Interstitial Th (Thᵢ) in ThNF [No. 166] was studied in r2SCAN with HSE06 band edges (remark: further charges may be stable), where its no-phonon line energy for electron trapping by the defect in charge state +3 equals 1.82 eV, its reorganization energy for electron capture by the q = +3 defect equals 0.45 eV, its mean phonon energy E_ph for capture of an electron by the +3 charge state equals 55 meV, its Huang–Rhys factor S (lower bound, electron capture, q = +3) equals 8.1, its classical ΔE_b for nonradiative electron capture at charge +3 equals 1.06 eV and its peak photon energy emitted if electron capture by the +3 charge state is radiative equals 1.37 eV.
Within HISS, YZrPt₆ [No. 123] is found to have a calculated energy band gap of 0.00 eV.
Within r2SCAN+U, Co₃O₃(PO₄) [No. 160] is found to have an electron DOS mass m_de of 22 m₀, an effective density of states in the conduction band at room temperature of 2.5e+21 cm⁻³, an E(next same-spin CB) − E(lowest CB) of 0.03 eV, a hole eff. mass of 6.7 m₀, a valence band DOS mass of 6.4 m₀ and an effective valence band density of states (300 K) of 4e+20 cm⁻³.
Within r2SCAN meta-GGA, ordered W₀.₂Mo₀.₈ [No. 87] is found to have a free-carrier plasma energy without interband screening of 7.99 eV, an energy of the lowest plasmon mode of 10.98 eV, a total solar absorptance of an opaque surface of 35 %, a luminous transmittance of a 10 nm thick film of 14 %, a hyperbolic window width of 0.00 eV and an interband ε_2 averaged over 800–2500 nm of 20.
Within rev-vdW-DF2, Ni2Fe3 [Immm] (remark: doubtful: it includes the strain energy of another functional's geometry) is found to have a formation energy of 0.01 eV atom⁻¹.
Ce2NCl3 [Ibam] was studied in r2SCAN+U, where its largest sphere-integrated spin magnetic moment equals 0.94 μ_B and its altermagnetic stabilisation energy, min E_other − min E_AM equals -0.1 meV per magnetic atom.
Within r2SCAN+rVV10, 2H-MoTe₂ [No. 194] is found to have an average Mo vibrational frequency ω_av of 206 cm-1 and an average Te vibrational frequency ω_av of 136 cm-1.
Within r2SCAN meta-GGA, a HfNi₂Si₂/zinc sulfide (001) Schottky contact is found to have an interface energy per unit area of 0.19 J m-2.
The (101̄4) surface plane of GeP₃ [No. 166] (top layer 2 P, then P) was studied in r2SCAN meta-GGA, where its average surface stress (f_xx + f_yy)/2 (positive in tension) equals 0.1 N/m.
Within r2SCAN+rVV10, K3NpBr6 [P21/c] is found to have a saturation magnetic polarisation J_s of 0.13 T.
Within r2SCAN+rVV10, IrPt2 [Cmcm] is found to have a r2SCAN+rVV10 work of adhesion to MgO(001) of 1.12 J m-2, an interfacial energy with MgO(001) (r2SCAN+rVV10) of 2.96 J m-2 and a wetting ratio W_ad/2γ with MgO(001) (r²SCAN+rVV10) of 0.20.
Within r2SCAN with spin–orbit coupling, hole transport in CuNbF₆ [No. 225] (remark: The undoped crystal's own electrons and holes change the coefficient by 10 μV/K or more up to 10¹⁹ per cm³ at 600 K and up to 10²⁰ at 900 K, and the second set's often at heavier doping and lower temperature too. Those values hang on the gap, and on giving electrons and holes the same relaxation time. r2SCAN usually makes a gap too narrow. HSE06 gives these bands a gap of 1.89 eV) is found to have a 900 K Seebeck coefficient when doped to 1e+18 carriers per cubic centimeter of 300 μV K⁻¹, a 900 K Seebeck coefficient when doped to 1e+19 carriers per cubic centimeter of 305 μV K⁻¹, a 900 K Seebeck coefficient when doped to 1e+20 carriers per cubic centimeter of 336 μV K⁻¹ and a 900 K Seebeck coefficient when doped to 1e+21 carriers per cubic centimeter of 282 μV K⁻¹.
ZrTiSb [No. 139] was studied in r2SCAN meta-GGA, where its avg. spin mag. moment per Ti (own + induced) equals 0.59 μ_B.
The (1 1 0) surface plane of VNi₂Zn [No. 123] (9.0 Å thick film) was studied in DFT-LDA, where its calculated energy band gap equals 0.00 eV.
FrNiVF₆ [No. 74] was studied in r2SCAN+U, where its V_zz(V) equals -8.47 ×10²¹ V/m², its asymmetry parameter of the electric field gradient at V equals 0.12, its magnitude of C_Q(V) equals 10.7 MHz and its highest zero-field quadrupole resonance frequency of the V nuclei equals 2.28 MHz.
Within r2SCAN meta-GGA, TiMoB [No. 63] is found to have an ε″ (interband, 3 eV) of 19 and an ε″ (interband, 5 eV) of 15.